Calculated properties

DFT (PBEsol) gives Ba$_{7}$Mg$_{26}$P$_{7}$ (space group P4/mmm) a maximum atomic magnetic moment μ$_{max}$ of 0.23 μB, a volume magnetization μ$_{0M}$ of 0.00 T and a magnitude of the spin polarisation of the Fermi-level density of states of 5 %.